First-principles data

DFT-r2SCAN run on Co2GaSc6 in Immm finished: total spin moment = 0.00 μB per formula unit
DFT-r2SCAN run on CsF6NaNp in P-31c finished: total spin moment = 3.00 μB per formula unit
r2SCAN+rVV10 run on Cs2LiBi in Cmcm finished: total spin moment = 0.00 μB per formula unit
r2SCAN+U+rVV10 run on Cl6NbV in R3 finished: total spin moment = 0.00 μB per formula unit
r2SCAN+rVV10 run on LiNaS in P-62m finished: total spin moment = 0.00 μB per formula unit
DFT-PBEsol run on F4KTi in P4/mmm (remark: the magnetic order is undecided) finished: total spin moment = 1.00 μB per formula unit
DFT-r2SCAN run on Ni5Be3Si4 in R3m finished: total spin moment = 0.00 μB per formula unit
DFT-r2SCAN run on CoGa8Lu2 in P4/mmm finished: total spin moment = 0.00 μB per formula unit
DFT-r2SCAN run on CsLaTe3Zn in Cmcm finished: total spin moment = 0.00 μB per formula unit
DFT-PBEsol run on GdHgPb in P63/mmc (remark: another spin order may be lower) finished: total spin moment = 7.15 μB per formula unit
DFT-r2SCAN run on Mg3N4W in P-43m finished: total spin moment = 0.00 μB per formula unit
DFT-r2SCAN run on Ge2Li3MgPt2 in P-4m2 finished: total spin moment = 0.00 μB per formula unit
DFT-PBE run on HfFeSb3 in Pbcm finished: total spin moment = 0.00 μB per formula unit
PBEsol+SOC run on HfMn2Nb in P4/mmm finished: total spin moment = 0.48 μB per formula unit
LDA+U run on F2OPu2S in P-4m2 (remark: another spin order may be lower) finished: total spin moment = 10.00 μB per formula unit
DFT-r2SCAN run on As2HLa2P3Si2 in P21 finished: total spin moment = 0.00 μB per formula unit
DFT-HSE06 run on Au2InO4Sc in P-3m1 finished: total spin moment = 0.00 μB per formula unit
r2SCAN+rVV10 run on C2LaLiO6 in C2/c finished: total spin moment = 0.00 μB per formula unit
DFT-PBEsol run on Ga4MnNi5 in P4/mmm (remark: another spin order may be lower) finished: total spin moment = 4.13 μB per formula unit
r2SCAN+rVV10 run on LiTl2AlF6 in Fm-3m finished: total spin moment = 0.00 μB per formula unit
DFT-r2SCAN run on CrO3Pt in R-3 finished: total spin moment = 0.00 μB per formula unit
DFT-r2SCAN run on Cu2Ni15Sc2 in R-3m finished: total spin moment = 6.75 μB per formula unit
DFT-PBEsol run on NbS8V3 in C2/m (remark: another spin order may be lower) finished: total spin moment = 2.88 μB per formula unit
DFT-r2SCAN run on HfIrSi in Pnma finished: total spin moment = 0.00 μB per formula unit
DFT-r2SCAN run on ZnBe2N2 in R-3m finished: total spin moment = 0.00 μB per formula unit
r2SCAN+rVV10 run on Hf5Sn4 in P63/mcm finished: total spin moment = 0.00 μB per formula unit
DFT-r2SCAN run on GeMgNi in Pnma finished: total spin moment = 0.00 μB per formula unit
DFT-PBEsol run on AgLaNi in Cmcm finished: total spin moment = 0.00 μB per formula unit
DFT-r2SCAN run on otavite (cadmium(II) carbonate) finished: total spin moment = 0.00 μB per formula unit
DFT-r2SCAN run on Co2P2Ti in I4/mmm (remark: another spin order may be lower) finished: total spin moment = 1.31 μB per formula unit
DFT-r2SCAN run on Ca2Cu5Ni12 in R-3m finished: total spin moment = 5.80 μB per formula unit
DFT-r2SCAN run on IrNi2 in C2/m finished: total spin moment = 2.27 μB per formula unit